| Crystal | Space group | Case | Functional | Result |
|---|---|---|---|---|
| BiCr(SeO3)3 | P212121 | - | r²SCAN+U | heat of formation -1.30 eV atom⁻¹ |
| Pt3Al(110) | I4/mcm | outermost layer Pt2Al2, subsurface Pt | r²SCAN | work function 4.99 eV |